First-principles data

PBEsol predicts that CoPTe in No. 14 has a cell volume V of 198.6 Å³ and a number of atoms in the cell of 12. r2SCAN+SOC predicts that Sn3SeS2 in No. 12 has a unit cell volume (12 atoms) of 304.2 Å³ and a volume per atom of 25.35 Å³. r2SCAN gives NbO(AsO4) in No. 85 a cell volume of 176.3 Å³ and a number of atoms in the cell of 14. PBE0 gives CaAl2O4 (monocalcium aluminate) in No. 11 a conventional cell volume of 144.4 Å³ and a number of formula units Z of 2.